orthorhombic Sb2Se3 [Pnma], on the r2SCAN+rVV10 structure
functional: LC-ωPBE
calculated band gap Eg: 5.2 eV
experiment: band gap = 1.2 eV (orthorhombic)

Ba2SrFeO6 [I4/m]
functional: PBEsol+DMFT
largest local d moment surviving at long times in the paramagnet: 2.665 μ_B
maximum instantaneous local moment of a d shell: 2.960 μ_B